Within r2SCAN+rVV10, CeNI in P4/nmm, #129 is found to have a compression modulus of 38 GPa. Within MACE-MPA-0 (machine-learned potential), Sc$_4$S in R$\bar{3}$m, #166 is found to have a compression modulus of 58 GPa. Within DFT (PBEsol), Sc2ZnAl in P4/mmm is found to have a compression modulus of 83 GPa. Within SCAN, antifluorite Mg$_2$Ge is found to have a compression modulus of 57 GPa. As measured, Mg2Ge (Fm-3m) has a bulk modulus of 54.6 GPa (Voigt average from measured stiffnesses).